Computed values

Ti6CS2 (C2/m)
functional: r2SCAN meta-GGA
electron occupation of the 3d subshell per titanium atom: 3.0
Ti 3d-band center vs. E_F (occupied states): -1.87 eV
electron occupation of the 2p subshell per carbon atom: 3.4
C 2p-band center vs. E_F (occupied states): -3.62 eV
electron occupation of the 3p subshell per sulfur atom: 4.5
S 3p-band center vs. E_F (occupied states): -6.19 eV

Pd6SnSb2 (P-62m)
functional: r2SCAN meta-GGA
perceptual lightness L*: 79
CIELAB a* (+ red, − green): -1
b* value: 10
colour coordinate C* (CIELAB): 10

potassium niobium oxide (KNb4O6) (P4/mmm)
functional: r2SCAN meta-GGA
shear modulus μ: 107 GPa
Young modulus: 272 GPa
Poisson coefficient: 0.27
density: 5.93 g/cc
hydrostatic bulk modulus: 194 GPa
universal anisotropy index A^U: 0.73

ordered Cd0.5Zn0.5Ga2O4 (R3m)
functional: DFT (PBEsol)
formation enthalpy: -1.71 eV per atom

CaAg2Al5 (Immm)
functional: r2SCAN meta-GGA
calcium 3d density of states at the Fermi energy per eV per calcium atom: 0.21
silver 4d density of states at the Fermi energy per eV per silver atom: 0.043
aluminum 3p density of states at the Fermi energy per eV per aluminum atom: 0.25

cesium thallium magnesium chloride (Cs2TlMgCl5) (Immm)
functional: r²SCAN+rVV10
normalized first moment of the occupied Cl 3p projected density of states about the VBM: -1.05 eV

FeNi4Cu3 (I4/mmm)
functional: r2SCAN meta-GGA
ε_1 at 633 nm: -11
ε″(633 nm): 22

C15H10O6Zn (P2/c)
functional: r²SCAN + SOC
VB spin splitting: 0.00 meV
spin-splitting parameter α of the valence band: 0.00 eV Å
spin splitting of the conduction band: 0.00 meV
spin-splitting strength α in the conduction band: 0.00 eV Å

thallium gallium bromide (Tl2GaBr3) (Immm)
functional: r²SCAN+rVV10
energy above hull (E_hull): 106 meV per atom
energy of cohesion: 2.79 eV per atom
density: 5.87 g/cc
DFT+SOC formation energy: -0.706 eV per atom

La6PtSe3S2 (C2/m)
functional: r²SCAN+rVV10
elastic tensor component C44: 62.0 GPa
elastic tensor component C55: 28.5 GPa
elastic tensor component C66: 27.8 GPa
elastic tensor component C15: 13.2 GPa
elastic tensor component C25: -9.2 GPa
elastic tensor component C35: -8.3 GPa

intermetallic Fe6CoPd12 (R-3)
functional: r2SCAN meta-GGA
iron 3d density of states at the Fermi energy per eV per iron atom: 0.90
cobalt 3d density of states at the Fermi energy per eV per cobalt atom: 0.76
palladium 4d density of states at the Fermi energy per eV per palladium atom: 0.29

CuNbGeSi (P4/nmm)
functional: r2SCAN meta-GGA
first-neighbor distance r(Cu–Ge): 2.46 Å
NN Si–Si separation: 2.56 Å
first-neighbor distance r(Nb–Si): 2.67 Å

Fd-3m ScNi2(110) on P-4m2 AlGaAs2(100) [zincblende (110)]
functional: r²SCAN+rVV10
remark: this method failed a lab check: work of separation
work of separation W_sep: 2.47 J/m^2

cesium magnesium scandium selenide (CsMgScSe3) (P21/m)
functional: r²SCAN+rVV10
formation enthalpy: -1.71 eV per atom

AuPd2Al4 (Cmmm)
functional: DFT (PBEsol)
lowest zone-center optical phonon frequency (negative if imaginary): 80.94 cm⁻¹
EPC constant λ: 0.425
average distance an electron travels between collisions at room temperature: 12.54 nm

magnesium palladium arsenide (MgPd3As) (C2/m)
functional: r2SCAN meta-GGA
(ρλ)_max (worst transport axis): 24.6 ×10⁻¹⁶ Ω m²

Sc2ZrTe4 (C2/m)
functional: r²SCAN+rVV10
DOS at the Fermi level: 0.23 per eV per atom

ordered ZnSe0.5S0.5 (R3m), substitutional nitrogen impurity at the selenium site
functional: HSE06 hybrid DFT
(0/-) thermodynamic transition level above the valence band edge: 0.10 eV
(0/-) thermodynamic transition level below the conduction band edge: 2.51 eV

intermetallic MoMn3Pd12 (P4/mmm)
functional: r2SCAN meta-GGA
average Bader charge of Mo: 1.08 e
average Bader charge of Mn: 0.96 e
average Bader charge of Pd: -0.33 e

magnesium vanadium oxide (Mg5VO6) (C2/m), temp. 600 K
functional: r²SCAN+U
cubic anharmonic force as a percentage of the harmonic force at classical thermal displacements: 18
four-phonon percentage of the total scattering rate of heat-carrying phonons: 13

intermetallic SrLa2In3 (P4/mmm)
functional: r2SCAN meta-GGA
reflectivity at 450 nm: 59 %
reflectivity at 550 nm: 63 %
reflectivity at 633 nm: 62 %
reflectivity at 650 nm: 62 %

copper zinc lead telluride (Cu2ZnPbTe4) (I-42m)
functional: r2SCAN meta-GGA
remark: without LO-TO splitting
maximum zone-center phonon frequency (no LO-TO splitting): 187 cm⁻¹

ZrSn2S6 (P-31m)
functional: vdW-DF2
formation enthalpy: -0.81 eV per atom

potassium zirconium fluoride (KZrF5) (Immm), neutral oxygen at an interstitial site, pure-element reservoirs, 28-atom supercell
functional: DFT (PBEsol)
remark: doubtful
E_f: 2.23 eV